| Compound | Space group | Theory | Constant-volume heat capacity (Cv, 50 K) [J/(mol K)] | Constant-volume heat capacity (Cv, 100 K) [J/(mol K)] | Constant-volume heat capacity (Cv, 200 K) [J/(mol K)] | Constant-volume heat capacity (Cv, 298 K) [J/(mol K)] | Constant-volume heat capacity (Cv, 600 K) [J/(mol K)] | Constant-volume heat capacity (Cv, 1000 K) [J/(mol K)] |
|---|---|---|---|---|---|---|---|---|
| Cs2CaH4 | I4/mmm, no. 139 | r²SCAN | 48.3 | 67.2 | 96.6 | 120.4 | 154.0 | 165.9 |
| In(NO3)3 | Cc, no. 9 | r²SCAN | 57 | 114 | 164 | 198 | 264 | 298 |